Calculated properties

Task: estimate the r2SCAN result for rhombohedral AlCuPdSr (R3m, rhombohedral).
Answer: ρλ along the worst axis 35.8 ×10⁻¹⁶ Ω m²

Task: estimate the r²SCAN+rVV10 result for monoclinic CuAgSbTe<sub>3</sub> (P2<sub>1</sub>/m, monoclinic).
Answer: ρλ along the worst axis 35.3 ×10⁻¹⁶ Ω m²

Q: What does r2SCAN give for rhombohedral SnZn<sub>3</sub>Rh<sub>4</sub> (R-3m, rhombohedral)?
A: The ρλ along the worst axis is 14.2 ×10⁻¹⁶ Ω m².

Task: estimate the r2SCAN result for Sc3Pd4Ge2Si2 (Immm).
Answer: ρλ along the worst axis 31.8 ×10⁻¹⁶ Ω m²

Q: What does r2SCAN give for Zr4Rh3Au (Imm2)?
A: The ρλ along the worst axis is 17.6 ×10⁻¹⁶ Ω m².

Task: estimate the r2SCAN result for tetragonal Ga<sub>9</sub>Ru<sub>5</sub>Y<sub>2</sub> (I4/mmm, tetragonal).
Answer: ρλ along the worst axis 46.0 ×10⁻¹⁶ Ω m²

Q: What does r2SCAN give for rhombohedral CuCo<sub>2</sub>Y (R3m, rhombohedral)?
A: The ρλ along the worst axis is 24.2 ×10⁻¹⁶ Ω m² and the current spin polarisation P is 43 %.

Task: estimate the r2SCAN result for monoclinic CuLi<sub>3</sub>P<sub>3</sub> (C2/m, monoclinic).
Answer: ρλ along the worst axis 83.6 ×10⁻¹⁶ Ω m²